| Crystal | Symmetry | Theory | Remark | B/G | Longitudinal sound velocity vL [km/s] | Transverse sound velocity [km/s] | Mean sound speed [km/s] | Debye temperature TD [K] | Minimum lattice thermal conductivity [W/(m K)] |
|---|---|---|---|---|---|---|---|---|---|
| CoPdTe4 | C2/m | r2SCAN+rVV10 | metallic, and in good metals electrons carry most of the heat | 2.04 | 3.42 | 1.86 | 2.08 | 216 | 0.48 |
| Ti6VO12 | P-1 | r2SCAN+U | - | 2.43 | 8.35 | 4.30 | 4.82 | 661 | 2.0 |